Simulation summary

According to rVV10, Sn6SSeTe4 in P3m1, trigonal has a lowest optical phonon at the zone centre (negative if imaginary) of 10.53 cm⁻¹.
At the r2SCAN meta-GGA level, La3Al4Si6 in P-3m1, trigonal shows a mean interband ε2 from 800 to 2500 nm of 20.
According to HSE06 + SOC, holes in YBi2O4F in P4/mmm has a highest power factor over relaxation time (300 K) of 27 ×10¹⁰ W/(m K² s), a highest power factor over relaxation time (600 K) of 54 ×10¹⁰ W/(m K² s) and a highest power factor over relaxation time (900 K) of 75 ×10¹⁰ W/(m K² s).
At the r2SCAN meta-GGA level, oxygen replacing nitrogen (next to 5 Sc and 1 Y) in YScN2 in C2/m, monoclinic (1 in 16) shows a calculated widest gap near the Fermi level of 0.586 eV and a calculated gap between filled and empty levels of 0.000 eV.
According to r2SCAN meta-GGA, zirconium replacing vanadium (site 2 of 2) in V4InC2Sb in P-6m2, hexagonal (1 in 16) has a substitution energy of -0.48 eV.
According to r2SCAN meta-GGA, Ti3TaFe2 in P4/mmm, tetragonal has a reflectance (450 nm) of 53 %, a reflectance (550 nm) of 54 %, a reflectance (633 nm) of 56 % and a reflectance (650 nm) of 56 %.
According to r2SCAN meta-GGA, Pd5TlAs in P4/mmm has a vibrational free energy (50 K) of 24 meV/atom, a vibrational free energy (100 K) of 18 meV/atom, a vibrational free energy (200 K) of -5 meV/atom, a vibrational free energy (298 K) of -41 meV/atom, a vibrational free energy (600 K) of -193 meV/atom and a vibrational free energy (1000 K) of -454 meV/atom.
At the HSE06 hybrid DFT level, a carbon interstitial defect in amorphous HfSiO4 (remark: this method missed its lab check; a learned potential made the glass) shows a standard deviation over sites of the vertical level above valence band (charge -2 to -1) of 0.46 eV and a standard deviation over sites of the vertical level above valence band (charge -3 to -2) of 0.53 eV.
At the DFT (PBEsol) level, Ni2CuIn in P4/mmm shows a bulk modulus of 164 GPa.
At the r²SCAN+rVV10 level, BaSrGaGeN in P21/m, monoclinic (at 600 K) shows a lattice thermal conductivity within one 100 nm grain (a) of 0.95 W/(m K), a lattice thermal conductivity within one 100 nm grain (b) of 1.9 W/(m K) and a lattice thermal conductivity within one 100 nm grain (c) of 0.84 W/(m K).
According to r2SCAN meta-GGA, CaMg5Pt2 in Immm, orthorhombic has a plasma frequency of 5.31 eV, a rms Fermi velocity of 6.98 ×10⁵ m/s, a resistivity times mean free path of 13.4 ×10⁻¹⁶ Ω m², a lowest plasma frequency of 5.09 eV, a highest plasma frequency of 5.42 eV and a resistivity times mean free path along best axis of 12.7 ×10⁻¹⁶ Ω m².
According to HSE06 hybrid DFT, NiSeO2 in Pm, monoclinic has a calculated band gap of 0.00 eV.